DFT results

tetragonal Ag₅FCl₄ (#139) by DFT-r2SCAN -> cell volume 426.3 Å³, number of atoms in the cell 20
LiRhIn (P63/mmc) by DFT-r2SCAN -> cell volume (6 atoms) 89.88 Å³
rhombohedral Sr₃Ag₂ (#148) by r²SCAN+rVV10 -> cell volume (hexagonal axes, Z = 9) 1572 Å³, volume per atom 34.94 Å³
KBi (P4/mmm) by r²SCAN+rVV10 -> cell volume (2 atoms) 66.12 Å³
orthorhombic GeSiO₄ (#20) by DFT-r2SCAN -> cell volume 344.1 Å³, number of formula units Z 4, volume per atom 14.34 Å³
HfZrAlN3 (I4mm) by DFT-r2SCAN -> cell volume (12 atoms) 130.6 Å³
rhombohedral CdMg₃O₄ (#166) by DFT-PBEsol -> cell volume (hexagonal axes) 246.2 Å³, number of formula units Z 3
rhombohedral Li₂Ca₄AgCd (#166) by DFT-PBEsol -> cell volume (hexagonal axes) 645.1 Å³, number of formula units Z 3
monoclinic V₂Ni₃Pd₂ (#12) by DFT-r2SCAN -> cell volume (Z = 2) 173.6 Å³
orthorhombic Ga₄S₄TeSe (#44) by DFT-PBEsol -> cell volume (20 atoms) 502.2 Å³
tetragonal YbBiO₄ (#141) by PET-OMat-S (machine-learned potential) -> cell volume 371.5 Å³, number of formula units Z 4
monoclinic K₆O₂(O₂) (#12) by DFT-r2SCAN -> cell volume (Z = 2) 413.4 Å³
rhombohedral Pd₂Te₃ (#166) by r²SCAN+rVV10 -> cell volume (hexagonal axes) 711.0 Å³, number of formula units Z 6
FeV2Se4 (C2/m) by DFT-r2SCAN -> cell volume (Z = 2) 270.6 Å³, volume per atom 19.33 Å³
tetragonal NbVN₂ (#123) by DFT-PBEsol -> cell volume (Z = 1) 38.41 Å³, volume per atom 9.604 Å³
hexagonal Pb₂Hf₅N₄ (#187) by DFT-r2SCAN -> cell volume 177.0 Å³, number of formula units Z 1
Zr3Ge2N2 (R-3m) by DFT-r2SCAN -> cell volume (hexagonal axes, 21 atoms) 317.9 Å³, volume per atom 15.14 Å³
monoclinic Sn₂SSe (#8) by DFT-HSE06 (remark: doubtful: the cell's symmetry or starting geometry may have kept it from a lower structure) -> cell volume 208.8 Å³, number of formula units Z 2
monoclinic LiHgBO₃ (#15) by DFT-r2SCAN -> cell volume (Z = 8) 559.7 Å³
tetragonal Zr₄TiGa (#123) by r²SCAN+SOC -> cell volume (Z = 1) 125.2 Å³
cubic C (#227) by DFT-PBE -> cell volume (8 atoms) 45.53 Å³
orthorhombic Pb₃SiSe (#74) by vdW-DF-C09 -> cell volume (Z = 4) 607.6 Å³, volume per atom 30.38 Å³
cubic Co₂CuSn (#225) by SevenNet-0 (machine-learned potential) -> cell volume (Z = 4) 210.3 Å³, volume per atom 13.14 Å³
FeB-type ZrSi by r²SCANh -> cell volume 140.6 Å³, number of formula units Z 4, volume per atom 17.57 Å³